{"formula": "tetragonal MnCo3Pt2Ni2", "sg": "P-4m2, tetragonal", "case": "at 4 GPa", "xc": "MACE-MPA-0 (machine-learned potential)", "volume [A^3/atom]": 12.4}